Computed values

r2SCAN+rVV10 run on Y8CN3 in R-3m, #166 finished: cell volume (hexagonal axes, 36 atoms) = 770.0 Å³
LAK run on NiAs-type titanium monoarsenide in P6_3/mmc, #194 finished: cell volume = 72.32 Å³, number of formula units Z = 2, volume per atom = 18.08 Å³
vdW-DF2 run on RhCu in P4/mmm, #123 finished: conventional cell volume = 29.35 Å³, number of atoms in the cell = 2
DFT-r2SCAN run on MoMn2Ga in Fm-3m (remark: doubtful) finished: unit cell volume = 230.6 Å³, number of formula units Z = 4
r2SCAN+SOC run on Pt6SnPb5 in R32, #155 finished: cell volume V (hexagonal axes) = 785.2 Å³, number of formula units Z = 3, volume per atom = 21.81 Å³
DFT-r2SCAN run on Ba3ErMn2O9 in P63/mmc finished: unit cell volume = 410.4 Å³, number of atoms in the cell = 30, volume per atom = 13.68 Å³
r2SCAN+U run on Mg2FeRuO6 in R3, #146 finished: cell volume (hexagonal axes, 30 atoms) = 307.2 Å³
vdW-DF-cx run on rock-salt tantalum(IV) carbide in Fm-3m, #225 finished: unit cell volume (8 atoms) = 88.42 Å³, volume per atom = 11.05 Å³
r2SCAN+rVV10 run on RbPtAuS2 in C2/m, #12 finished: cell volume V (Z = 4) = 487.8 Å³
MACE-MPA-0 (machine-learned potential) run on dhcp aluminium in P6_3/mmc, #194 finished: unit cell volume (4 atoms) = 65.85 Å³, volume per atom = 16.46 Å³
DFT-r2SCAN run on MnAl2 in P4/mmm, #123 finished: unit cell volume (3 atoms) = 45.84 Å³, volume per atom = 15.28 Å³
BLYP run on ScZrNi4Al2 in P-6m2, #187 finished: unit-cell volume (Z = 1) = 122.2 Å³, volume per atom = 15.28 Å³
SevenNet-l3i5 (machine-learned potential) run on HfZr5C4N2 in C2/m finished: cell volume (24 atoms) = 307.3 Å³
DFT-r2SCAN run on Hg2Zn4SeTe5 in P3m1 finished: cell volume (Z = 1) = 357.6 Å³
OFR2 run on ZrTiSi in I4/mmm, #139 finished: cell volume = 207.5 Å³, number of formula units Z = 4
r2SCAN+D3(BJ) run on Ga3AlSb4 in Pm, #6 finished: volume of the unit cell (8 atoms) = 228.3 Å³